DFT results

At the vdW-DF3-opt2 level, KCu4AsS4 [P21] shows a cell volume V (Z = 2) of 384.2 Å³ and a volume per atom of 19.21 Å³.
At the PBEsol level, HgZnSeTe [P3m1] shows a cell volume V of 227.7 Å³ and a number of atoms in the cell of 8.
According to r2SCAN, Ti₃Si [I-42m] has a unit-cell volume of 518.1 Å³ and a number of atoms in the cell of 32.
At the HISS level, Y₂ZnIn [P4/mmm] shows a conventional cell volume (4 atoms) of 98.41 Å³ and a volume per atom of 24.60 Å³.